Calculated properties

* bismuth magnesium titanate (Bi2MgTiO6) [R3]: r2SCAN mean electron mass 1.30 m_e
* K2TlPO4 [Imm2], +1.5% biaxial strain parallel to (001): HSE06 mean electron mass 0.92 m_e
* Cs2YScO4 [P-3m1]: PBEsol mean electron mass 0.45 m_e
* Mg4ZnSe5 [R3m]: r²SCAN+rVV10 mean electron mass 0.21 m_e
* TlPbPSe4 [Pna2_1]: r²SCAN+rVV10 mean electron mass 0.41 m_e
* sillimanite (Al2SiO5) [Pnma]: r2SCAN mean electron mass 0.43 m_e
* Sr2RuH6 [Fm-3m]: LDA mean electron mass 0.68 m_e
* magnesium orthogermanate (Mg2GeO4) [C2/m]: HSE06 mean electron mass 0.34 m_e
* Al3BP3As [Pmm2]: r2SCAN mean electron mass 0.40 m_e
* LuBiO4 [P2/c]: MGGAC mean electron mass 0.30 m_e
* C7H4NiO2S7 [C2/c], at 1 GPa: rVV10 mean electron mass 3.19 m_e
* K4CdPd3O8 [C2/m]: r2SCAN mean electron mass 1.80 m_e
* NpAm6O12 [R-3]: r2SCAN mean electron mass 2.90 m_e
* Li2Mn2OF6 [P-1]: r²SCAN+U mean electron mass 36.00 m_e
* Au2(Se6)(AsF6)2 [P-1]: r²SCAN+rVV10 mean electron mass 2.00 m_e
* Tl3Mn2SnCl9 [P-3m1]: r²SCAN+U+rVV10 mean electron mass 0.57 m_e